First-principles data

Task: estimate the r²SCAN result for a F interstitial defect in titanium phosphide Ti5P3 (space group Pnma).
Answer: E_b of one added F atom 2.02 eV, effective volume of one added fluorine atom 15.4 Å3 and change in total magnetic moment of the cell on adding one F atom 0.00 μB